Simulation summary

Calculations on HgBaK2As2 [#26] with r²SCAN+rVV10 yield a calculated band gap with spin-orbit coupling of 0.00 eV.

With DFT (r2SCAN), we obtain for AuAgY [#63] a calculated band gap with spin-orbit coupling of 0.00 eV.